Computed values

Formula  Space group  Case  Theory  Result
ZrRhCu  Cmcm  -  r2SCAN  L* 78; CIE 1976 a* coordinate 1; CIELAB yellow-blue coordinate b* 1; CIE 1976 a,b chroma 2
LiScS2  R-3m  positive charge carriers (holes)  r2SCAN with spin–orbit coupling  highest power factor normalised by the relaxation time at 300 K 17 ×10¹⁰ W/(m K² s); highest power factor normalised by the relaxation time at 600 K 45 ×10¹⁰ W/(m K² s); highest power factor normalised by the relaxation time at 900 K 71 ×10¹⁰ W/(m K² s)